Simulation summary

We ran r2SCAN meta-GGA on CaZn26OS26 [No. 1] and found that its cell volume is 1054 Å³ and its number of formula units Z is 1. When fluorine [No. 14] is calculated with DFT-LDA, the unit-cell volume is 45.61 Å³ and the number of atoms in the cell is 4. When Li2RhGa [F-43m] is calculated with PET-OMAD-S (machine-learned potential), the unit cell volume (Z = 4) is 206.5 Å³. When HfTaCSi [R3m] is calculated with GGA-PBEsol, the volume of the unit cell (hexagonal axes) is 173.3 Å³ and the number of atoms in the cell is 12. We ran EAM (force field) on TaCu intermetallic [No. 129] (remark: doubtful: it relaxed to a cell whose proportions differ from the given one's by over 8%) and found that its volume of the conventional unit cell is 60.42 Å³ and its number of atoms in the cell is 4. We ran MACE-MPA-0 (machine-learned potential) on Cd3PbTe4 (cadmium lead telluride) [No. 221] and found that its volume of the conventional unit cell is 245.1 Å³ and its number of formula units Z is 1. When CdZn5S3O3 [P3m1] is calculated with SevenNet-0 (machine-learned potential), the unit cell volume (12 atoms) is 202.4 Å³. We ran r2SCAN meta-GGA on Ga7MoSi8O28 [No. 1] and found that its unit cell volume (44 atoms) is 479.6 Å³. We ran GGA-PBEsol on SrAg2CuF8 (strontium silver copper fluoride) [No. 82] and found that its conventional cell volume is 314.8 Å³ and its number of atoms in the cell is 24. When Sr3LaTaAl3O12 [No. 38] is calculated with GGA-PBEsol, the volume of the unit cell (40 atoms) is 456.6 Å³ and the volume per atom is 11.41 Å³. When CuSnP (copper tin phosphide) [No. 194] is calculated with r2SCAN+rVV10, the unit cell volume is 111.7 Å³, the number of atoms in the cell is 6 and the volume per atom is 18.62 Å³. When Ge2Si3 [No. 44] is calculated with r2SCAN meta-GGA, the volume of the conventional unit cell is 421.3 Å³ and the number of formula units Z is 4.